Calculated properties

Crystal & Symmetry & Case & Functional & Remark & Result & measured \\
\hline
KHSO$_4$ & P2$_1$2$_1$2$_1$, No. 19 & - & GW (G0W0 from r2SCAN) & - & calculated energy gap 9.45 eV & - \\
4Hb-TaSe$_2$ & P6$_3$/mmc, No. 194 & freestanding sheet, N = 4 layers & r2SCAN+D3(BJ) & doubtful: differences from other cells or methods may come from unequal k-meshes, smearings or other settings & cleaving energy 0.46 J m-2 & - \\
Pb$_2$ZnTeO$_6$ & C2/m, No. 12 & - & DFT-r2SCAN & - & ρ$_{calc}$ 9.07 g/cm³; decomposition energy (negative if stable) 33 meV/atom; cohesive energy per atom 3.94 eV/atom & - \\
lithium iodide LiI & Fm$\bar{3}$m, No. 225 & - & rev-vdW-DF2 & - & CBM effective mass 0.27 m_0 & - \\
NaPF$_6$ & R$\bar{3}$, No. 148 & - & DFT-r2SCAN & - & ρ$_{calc}$ 2.77 g/cm³; decomposition energy (negative if stable) -126 meV/atom; cohesive energy per atom 4.18 eV/atom & NaPF6 (cubic, Fm-3m): density = 2.505 g/cm³ \\
platinum oxide PtO$_2$ & I4/m, No. 87 & - & r2SCAN+rVV10 & - & calculated smallest direct gap 1.14 eV & - \\
Ca2CoH6 & Fm-3m & - & DFT-r2SCAN & - & average volume per atom 9.4 A^3/atom & - \\
VIr3 & Pm-3m & - & DFT-PBEsol & - & lowest ω$_{opt}$(Γ) (< 0 if imaginary) 123.6 1/cm & - \\
cesium silver fluoride Cs$_2$AgF$_6$ & I4/mmm, No. 139 & - & r2SCANh & - & total magnetic moment per atom 0.00 Bohr magnetons per atom & - \\
manganese vanadium oxide MnV$_2$O$_7$ & C2, No. 5 & - & DFT-r2SCAN & - & ρ$_{calc}$ 3.60 g/cm³; decomposition energy (negative if stable) 27 meV/atom; cohesive energy per atom 5.55 eV/atom & - \\
CsAuS2 & P2/c & - & DFT-r2SCAN & - & ρ$_{calc}$ 4.89 g/cm³; decomposition energy (negative if stable) 45 meV/atom; cohesive energy per atom 3.18 eV/atom & - \\
CrP2 & Pnnm & no spin & DFT-r2SCAN & - & ρ$_{calc}$ 4.53 g/cm³; cohesive energy per atom 3.55 eV/atom; DOS(E$_F$) 0.854 per eV per atom & - \\
ZrMoSi & Fmmm & (110) surface, 8.8 Å film & DFT-PBE & - & calculated energy gap 0.00 eV & - \\
SnSO$_4$ & C2/c, No. 15 & - & r2SCAN+rVV10 & - & calculated energy gap 3.99 eV & - \\
H$_2$N–Si(NH)–Si–PH$_2$ surface dimer under +2% strain & - & - & DFT-PBE & - & sum of the strain and steric energies 0.79 eV per dimer; ionization energy E$_I$ 3.82 eV & - \\
tungsten cobalt nickel silicide W$_2$CoNiSi$_2$ & Ama2, No. 40 & spin polarization neglected & DFT-r2SCAN & - & shear modulus 164 GPa; E 414 GPa & - \\